Formula & Symmetry & System & Method & Remark & Result \\
\hline
åkermanite-type Sr$_{2}$CoSi$_{2}$O$_{7}$ & - & (101)-oriented surface, top layer O (out of 3 O), then Sr, 2 O (out of 3 O) and Si & r2SCAN+U & - & unoccupied surface-state depth (E$_{c}$ − E$_{ss}$) 0.60 eV; directionally averaged tensile surface stress 0.1 N/m \\
In1 O4 P1 & I4$_{1}$/amd & at 300 K & r2SCAN meta-GGA & - & median mean free path Λ of thermal energy carriers 22 nm; median v$_{g}$ (heat carriers) 3.4 km s⁻¹; median heat-carrier lifetime 5.1 ps \\
Au1 Cu1 Pd2 Sn4 & P$\bar{3}$m1 & - & r2SCAN meta-GGA & - & bulk modulus 103 GPa \\
Ga1 Mo1 N2 & P3m1 & - & PET-MAD-S 1.6 (machine-learned potential) & - & lowest Γ-point phonon frequency excluding acoustic modes (imaginary reported as negative) 128.6 cm^-1 \\
P1 Te1 Zr2 & R3m & - & r2SCAN meta-GGA & - & mean atoms-in-molecules (AIM) charge on Zr 1.56 e; mean atoms-in-molecules (AIM) charge on P -1.95 e; mean atoms-in-molecules (AIM) charge on Te -1.17 e \\
Ba3 Mg1 O1 & Pm$\bar{3}$m & magnesium-site zinc, 1 in 8 & HSE06 hybrid DFT & doubtful: it includes the strain energy of another functional's geometry & energy of substitution -0.01 eV \\
Ir1 N1 Si1 Sr1 & P4/nmm & - & r2SCAN meta-GGA & - & formation energy -1.16 eV per atom \\
Ca1 In2 O6 Zr1 & R3 & - & r2SCAN meta-GGA & signs depend on the cell's orientation & SHG coefficient d$_{11}$ 1.95 pm/V; SHG coefficient d$_{22}$ 1.10 pm/V; SHG coefficient d$_{33}$ -0.27 pm/V; SHG coefficient d$_{31}$ 0.18 pm/V \\